{"formula": "a-SnO2–GeO2–Ga2O3 (76.3 mol% SnO2, 16.1 mol% GeO2, 7.5 mol% Ga2O3)", "xc": "r2SCAN with HSE06's shift", "remark": "a learned potential made the glass", "refractive index at 633 nm": 2.021}
{"formula": "indium selenide In2Se5", "sg": "I4/m", "case": "absolute temperature 600 K", "xc": "r2SCAN+rVV10", "median free path (heat carriers) [nm]": 20, "median speed (heat carriers) [km/s]": 1.7, "median lifetime (heat carriers) [ps]": 10}
{"formula": "silver zinc fluoride AgZn3F8", "sg": "Cm", "xc": "r2SCAN", "bulk over shear modulus": 2.49, "longitudinal sound speed [km/s]": 3.82, "transverse sound speed [km/s]": 1.96, "mean sound speed [km/s]": 2.19, "Debye temperature [K]": 275, "minimum lattice thermal conductivity [W/(m K)]": 0.77}
{"formula": "yttrium scandium gold silicide YSc2Au4Si4", "sg": "Immm", "xc": "r2SCAN", "nearest neighbours (Si–Si) [Å]": 2.38, "nearest neighbours (Au–Si) [Å]": 2.45, "nearest neighbours (Sc–Si) [Å]": 2.91, "nearest neighbours (Y–Si) [Å]": 3.05}
{"formula": "Ge2 P2 S6", "sg": "Pc", "xc": "r2SCAN+rVV10", "volume [Å³/atom]": 22.8}
{"formula": "Ce4Ni6Al23 intermetallic", "sg": "C2/m", "case": "(20-1)-oriented surface, outermost layer Al, subsurface CeNi, Al and Ce", "xc": "r2SCAN", "work function [eV]": 3.40}
{"formula": "Tl4Sr3O5", "sg": "P21/m", "case": "(001) surface", "xc": "r2SCAN", "surface ionization energy [eV]": 5.03}
{"formula": "CrFe2Pt8 intermetallic", "sg": "C2/m", "xc": "r2SCAN", "net moment [μB/atom]": 0.47}
{"formula": "strontium scandium oxide SrSc2O2", "sg": "Cmmm", "xc": "r2SCAN", "remark": "the magnetic order is undecided", "net moment [μB/atom]": 0.05}
{"formula": "Sr2AuP", "sg": "P21/m", "case": "at 300 K", "xc": "r2SCAN+rVV10", "median free path (heat carriers) [nm]": 33, "median speed (heat carriers) [km/s]": 1.8, "median lifetime (heat carriers) [ps]": 16}
{"formula": "tetragonal Bi2O2Se(103)/rhombohedral double perovskite Ba2BiSbO6(11-20) junction", "xc": "r2SCAN+rVV10", "work of separation [J/m²]": 0.770, "shortest distance across [Å]": 2.20, "interface dipole [eV]": 0.248}
{"formula": "Mg2CdZnO4", "sg": "I-42m", "case": "at 600 K", "xc": "r2SCAN", "frequency below which heat is carried in 100 nm grains (50%) [cm-1]": 118, "frequency below which heat is carried in 100 nm grains (90%) [cm-1]": 264}
{"formula": "Ge2 Hf1 O6", "sg": "C2/c", "xc": "r2SCAN", "electron Frohlich coupling": 2.07, "electron polaron binding [meV]": 148, "electron polaron mass [m_e]": 0.82, "hole Frohlich coupling": 5.44, "hole polaron binding [meV]": 408, "mean longitudinal polar phonon [meV]": 70}
{"formula": "CrNiIr2", "sg": "I4/mmm", "xc": "r2SCAN", "states at the Fermi level per eV per atom of its element (Cr 3d)": 0.88, "states at the Fermi level per eV per atom of its element (Ni 3d)": 0.90, "states at the Fermi level per eV per atom of its element (Ir 5d)": 0.78}
{"formula": "gallium aluminum vanadium oxide GaAlV2O6", "sg": "R3", "xc": "r2SCAN+U", "mean electron mass [m_e]": 6.70}
{"formula": "ScInTe3", "sg": "Cmc21", "xc": "HSE03", "calculated band gap [eV]": 0.99}